Computed values

Rh-Co compound Rh2Co in C2/m, no. 12, ε_[010] = +1.5%, uniaxial | r2SCAN | density of states N(E) averaged over approximately E_F ± 0.2 eV 1.120 states/eV per atom | spin polarisation in the vicinity of the Fermi level 1.43 % | highest spin moment of any atom 2.136 μ_B
Al4Sb3P in I-42m, no. 121 | G0W0 from r2SCAN (with r2SCAN's spin-orbit coupling added) | calculated minimum direct band gap (G0W0+SOC) 1.75 eV | calculated direct QP gap minus fundamental QP gap (G_0W_0, SOC included) 0.02 eV
niobium aluminum boride (Nb3AlB8) in P6/mmm, no. 191 | r2SCAN | λ_dip (reflectance) 470 nm | dip reflectivity R_dip 49 %
Mn-Ga compound MnGa in Cmcm, no. 63, shear strain of +3.6% between the [100] and [010] directions | HISS | net magnetic moment μ 2.07 μB per atom
Sr2SnWO6 in P21 | r2SCAN+rVV10 | ρ 6.27 g/cm3 | formation energy ΔE_cp relative to the most competing phases 77 meV/atom | cohesive energy of the solid 5.94 eV/atom
mercury nickel cobalt fluoride (HgNiCoF6) in P-31c, no. 163 | r2SCAN+U | magnetic moment at the Ni site -1.75 μ_B | magnetic moment at the Co site 2.64 μ_B
protactinium(IV) iodide in C2/c, no. 15 | r2SCAN+rVV10 | abs(m_spin) on Pa (SOC) 0.93 μ_B
Ta2Ru5P in Pbam | r2SCAN | ε′(633 nm) 18 | imaginary permittivity ε″ at 633 nm 26
Hf3FeAl3Si2 in P-62m | r2SCAN | average Bader charge of Hf 1.39 e | average Bader charge of Fe -3.47 e | average Bader charge of Al 1.45 e | average Bader charge of Si -2.52 e
Ni2FeSe4 in C2/m | r2SCAN with spin–orbit coupling | spin-only saturation magnetization μ₀M_s 0.16 T
Sc-Mg-Sn compound Sc6MgSn in P4/mmm, no. 123 | r2SCAN | shear modulus 38.5 GPa | modulus of elasticity 95.3 GPa | Poisson ratio 0.24 | ρ 3.63 g/cm3 | K 60.2 GPa | A^U 0.50
Ni2CoSe2 in Ibam | HSE06 | calculated band gap E_g 0.00 eV
Sc-Zn-Ga-Al compound ScZnGaAl in Pmmm, no. 47 | r2SCAN | worst-axis ρ_0λ 14.4 ×10⁻¹⁶ Ω m²
Ba2MnTeO6 in Fm-3m | r2SCAN+U | barium electric field gradient (V_zz) -0.025 ×10²¹ V/m² | modulus of the barium nuclear quadrupole coupling e²Qq/h 0.140 MHz | highest nuclear quadrupole resonance frequency of barium 0.070 MHz | Mn-site field-gradient asymmetry parameter 0.00
TaVSi3C5 in Cm, no. 8 | SevenNet-l3i5 (machine-learned potential) | lowest zone-centre optic mode frequency (negative when imaginary) 99.27 cm-1
calcium arsenide (CaAs) in P-62m, no. 189, p-type conduction | HSE06 with spin–orbit coupling | thermoelectric power (TEP) at 600 K with doping of 1e+18 per cubic centimetre -157 μV K⁻¹ | thermoelectric power (TEP) at 600 K with doping of 1e+19 per cubic centimetre 210 μV K⁻¹ | thermoelectric power (TEP) at 600 K with doping of 1e+20 per cubic centimetre 137 μV K⁻¹ | thermoelectric power (TEP) at 600 K with doping of 1e+21 per cubic centimetre 54 μV K⁻¹